{"compound": "hexagonal Pd6In2Bi", "space_group": "P-62m, hexagonal", "method": "r2SCAN", "unsigned quadrupole coupling constant (QCC) of Bi [MHz]": 278, "maximum bismuth nuclear quadrupole resonance (NQR) frequency [MHz]": 46.4}
{"compound": "orthorhombic Mg2Co2In", "space_group": "Immm, orthorhombic", "method": "r2SCAN", "unsigned quadrupole coupling constant (QCC) of Co [MHz]": 32.5, "maximum cobalt nuclear quadrupole resonance (NQR) frequency [MHz]": 6.97, "principal EFG component Vzz at the In site [×10²¹ V/m²]": 24.2, "quadrupole asymmetry parameter for indium": 0.65, "unsigned quadrupole coupling constant (QCC) of In [MHz]": 452, "maximum indium nuclear quadrupole resonance (NQR) frequency [MHz]": 72.7}
{"compound": "monoclinic K2NaPuF6", "space_group": "P2_1/c, monoclinic", "method": "r2SCAN+U", "unsigned quadrupole coupling constant (QCC) of Na [MHz]": 0.770, "maximum sodium nuclear quadrupole resonance (NQR) frequency [MHz]": 0.390}
{"compound": "trigonal CaScNpO6", "space_group": "P-31c, trigonal", "method": "r2SCAN", "unsigned quadrupole coupling constant (QCC) of O [MHz]": 1.86, "maximum oxygen nuclear quadrupole resonance (NQR) frequency [MHz]": 0.556}